First-principles data

monoclinic MoLaO4Cl(100) surface (Pc, #7), on: cation; r2SCAN; adsorption energy of CO on a metal or metalloid ion: -0.40 eV; adsorption energy of H2O on a metal or metalloid ion: -1.04 eV; adsorption energy of CO on a metal or metalloid ion less that of H2O: 0.64 eV